{"formula": "K6Mg3H4F8", "sg": "I-4m2", "xc": "r2SCAN", "magnetization M [μ_B/atom]": 0.0}
{"formula": "VTlF3", "sg": "Pm-3m", "xc": "mTASK", "magnetization M [μ_B/atom]": 0.0}
{"formula": "Gd2MgSe4", "sg": "Fd-3m", "xc": "r2SCAN+rVV10", "magnetization M [μ_B/atom]": 0.0}
{"formula": "AcFePH", "sg": "P4/nmm", "xc": "r2SCAN", "magnetization M [μ_B/atom]": 0.7}
{"formula": "Mn2O3F", "sg": "C2", "xc": "r2SCAN+U", "magnetization M [μ_B/atom]": 1.2}
{"formula": "Li2FeAlO4", "sg": "Pc", "xc": "r2SCAN+U", "magnetization M [μ_B/atom]": 0.0}
{"formula": "CrNiRhIr", "sg": "Pmm2", "xc": "r2SCAN", "magnetization M [μ_B/atom]": 0.1}
{"formula": "Sc5Pt2Au3PbSn2Bi2", "sg": "P63mc", "xc": "HSE06", "magnetization M [μ_B/atom]": 0.0}
{"formula": "TaV2Ru", "sg": "F-43m", "xc": "r2SCAN", "magnetization M [μ_B/atom]": 0.2}
{"formula": "NiGeS", "sg": "Pca21", "xc": "r2SCAN+rVV10", "magnetization M [μ_B/atom]": 0.0}
{"formula": "BaPuF6", "sg": "R-3m", "xc": "r2SCAN+U", "magnetization M [μ_B/atom]": 0.5}
{"formula": "MnNiZn2", "sg": "Fm-3m", "xc": "r2SCAN", "magnetization M [μ_B/atom]": 1.0}
{"formula": "Cr2Fe3Al3", "sg": "Immm", "xc": "r2SCAN", "magnetization M [μ_B/atom]": 0.0}
{"formula": "GdAgSe2", "sg": "I41md", "xc": "r2SCAN+rVV10", "magnetization M [μ_B/atom]": 0.0}
{"formula": "Sc3Zr2TiCo6", "sg": "Cmmm", "case": "+2.4% (001) biaxial strain", "xc": "PBEsol", "magnetization M [μ_B/atom]": 0.2}
{"formula": "Ni4Pt2O9", "sg": "P-3c1", "xc": "r2SCAN+U", "magnetization M [μ_B/atom]": 0.4}
{"formula": "La2CuZrO6", "sg": "P21/m", "xc": "r2SCAN+U", "magnetization M [μ_B/atom]": 0.0}
{"formula": "Cu2In2Se3S", "sg": "C2", "xc": "r2SCAN+rVV10", "magnetization M [μ_B/atom]": 0.0}
{"formula": "Fe3Al2Sn", "sg": "P-3m1", "xc": "PBEsol+SOC", "magnetization M [μ_B/atom]": 0.2}
{"formula": "NiPt6In", "sg": "P4/mmm", "xc": "r2SCAN", "magnetization M [μ_B/atom]": 0.0}
{"formula": "Tl4U3PuO12", "sg": "C2/m", "xc": "r2SCAN+U", "magnetization M [μ_B/atom]": 0.0}
{"formula": "KPuO2(CO3)", "sg": "P63/mmc", "xc": "r2SCAN+U", "magnetization M [μ_B/atom]": 0.0}
{"formula": "AlThSbO6", "sg": "P-31c", "xc": "HSE06", "magnetization M [μ_B/atom]": 0.0}
{"formula": "CoNiCl6", "sg": "P-31m", "case": "under uniaxial strain of +2% in the [0001] direction", "xc": "LDA", "magnetization M [μ_B/atom]": 0.1}
{"formula": "CeCuSb2", "sg": "P4/nmm", "xc": "r2SCAN", "magnetization M [μ_B/atom]": 0.0}
{"formula": "MnCuGa", "sg": "P63/mmc", "case": "+2.4% (11-20) biaxial strain", "xc": "HSEsol", "magnetization M [μ_B/atom]": 1.3}
{"formula": "Pd2InTe", "sg": "P-6m2", "xc": "r2SCAN", "magnetization M [μ_B/atom]": 0.0}
{"formula": "TaMo", "sg": "Cmmm", "xc": "r2SCAN", "magnetization M [μ_B/atom]": 0.0}
{"formula": "V3Se3S", "sg": "P21/m", "xc": "r2SCAN", "magnetization M [μ_B/atom]": 0.0}
{"formula": "Ga4Al5Sb9", "sg": "I-4m2", "xc": "r2SCAN+rVV10", "magnetization M [μ_B/atom]": 0.0}
{"formula": "NiAs-type CrTe", "lab value": "saturation moment per atom 1.2 μB (hexagonal pyrrhotite structure, 0 K)", "xc": "vdW-DF-cx", "magnetization M [μ_B/atom]": 2.0}
{"formula": "PtAu2CrO6", "sg": "P2", "xc": "r2SCAN+U", "magnetization M [μ_B/atom]": 0.2}